Within r2SCAN, Li2HgSnTe4 (space group I-42m) is found to have a volume of the unit cell of 528.0 Å³, a number of formula units Z of 2 and a volume per atom of 33.00 Å³.